Computed values

Formula, Symmetry, System, Theory, Remark, Result
Zr2Pd2Al, P4/mbm, -, DFT (r2SCAN), -, interband ε2 at 0.5 eV 59; interband ε2 at 0.75 eV 33; interband ε2 at 1 eV 38; interband ε2 at 1.25 eV 38; interband ε2 at 1.5 eV 27; interband ε2 at 2 eV 21
monoclinic Cu5Ge2S7, "Cc, monoclinic", -, DFT (r2SCAN), -, average Bader volume of Cu 13.4 Å³; average Bader volume of Ge 13.4 Å³; average Bader volume of S 22.8 Å³
trigonal SrLa4Ti4O15, "P-3c1, trigonal", -, "r²SCAN, of the electrons alone, at long wavelengths", -, optical birefringence 0.117; refractive index (RI) 2.350
monoclinic Ca8Au2Sn, "C2/m, monoclinic", -, DFT (r2SCAN), -, N_3d(EF) of Ca in states/(eV·Ca atom) 0.43; N_5d(EF) of Au in states/(eV·Au atom) 0.026; N_5s(EF) of Sn in states/(eV·Sn atom) 0.008; N_5p(EF) of Sn in states/(eV·Sn atom) 0.28
PdNi6Au3Sn2, P-3m1, -, SevenNet-l3i5 (machine-learned potential), -, volume 15 Å³ per atom
monoclinic Pb3(SeO3)2I2, "C2/c, monoclinic", -, r²SCAN+SOC, -, VB spin splitting 0.00 meV; valence-band spin-splitting constant 0.00 eV Å; spin-splitting energy ΔE (CB) 0.00 meV; SOC-induced spin-splitting parameter α (conduction band) 0.00 eV Å
WSeTe, Cm, -, rev-vdW-DF2, doubtful: two programs disagree under rev-vdW-DF2, total-energy difference E − E(ordered C2/m) 51.06 meV per atom
bertrandite Be4Si2O7(OH)2, -, -, r²SCAN+SOC, -, VB spin splitting 1 meV; spin-splitting energy ΔE (CB) 0.00 meV
Cu5SnSb, P4/mmm, -, PET-OMat-S (machine-learned potential), -, incompressibility 92 GPa
tetragonal AgAl3As2Se2, "P-4m2, tetragonal", at T = 600 K, DFT (r2SCAN), -, median mean free path (MFP) of heat-conducting phonons 4.9 nm; median group velocity of heat-carrying phonons 1.9 km/s; τ_median of heat-conducting phonons 2.6 ps
tetragonal Fe2NiPtN, "P4/mmm, tetragonal", -, DFT (r2SCAN), -, stiffness coefficient c11 349 GPa; stiffness coefficient c12 137 GPa; stiffness coefficient c13 157 GPa; stiffness coefficient c33 378 GPa; stiffness coefficient c44 90.5 GPa; stiffness coefficient c66 20.0 GPa
tetragonal PdCu2Al, "P4/mmm, tetragonal", -, DFT-PBEsol, -, volume 13 Å³ per atom